Calculated properties

compound & symmetry & theory & minority-spin electron-phonon coupling constant λ & transport e-ph coupling strength of minority-spin electrons \\
\hline
2H-AgNiO$_{2}$ & P6$_{3}$/mmc, No. 194 & PBEsol & 1.29 & 1.15 \\